Crystal, Symmetry, Functional, Result
MnCo, Amm2, MEAM (force field), conventional cell volume 45.95 Å³; number of atoms in the cell 4
yttrium chromate(V), I4_1/amd, r2SCAN+U, volume of the conventional unit cell (Z = 4) 316.1 Å³
Hf2 N1 Ru1, Immm, PBEsol, volume of the conventional unit cell 121.9 Å³; number of formula units Z 2
Pt6 Sb1 Si1, P4/mmm, MACE-MPA-0 (machine-learned potential), volume of the conventional unit cell 127.8 Å³; number of formula units Z 1
B1 lithium chloride, -, r2SCAN, cell volume V (Z = 4) 132.0 Å³
Al1 Mg1 Y1 Zn2, I-4m2, PET-OMat-S (machine-learned potential), cell volume 198.5 Å³; number of atoms in the cell 10
Nb1 S2 Se2 Sn1, P-6m2, PBE+D3(BJ), volume of the unit cell (Z = 1) 128.1 Å³
Ca6HfSe8, Fm-3m, optB88-vdW, unit cell volume 1628 Å³; number of atoms in the cell 60
Cs1 O4 Rb2 Tc1, I-4, r2SCAN, cell volume V (16 atoms) 357.9 Å³
O8 Pb2 Te1 U1, P2_1/c, LDA+U, conventional cell volume (Z = 2) 344.1 Å³; volume per atom 14.34 Å³
Ir3 Ni1, R-3m, MACE-MPA-0 (machine-learned potential), conventional cell volume (hexagonal axes) 164.7 Å³; number of formula units Z 3; volume per atom 13.72 Å³
Co2 Ge1 Mn1, Fm-3m, PBE+D3, unit cell volume 182.9 Å³; number of formula units Z 4